Task: estimate the GGA-PBEsol result for AsIn2Sb (No. 160).
Answer: volume of the unit cell (hexagonal axes, 24 atoms) 753.7 Å³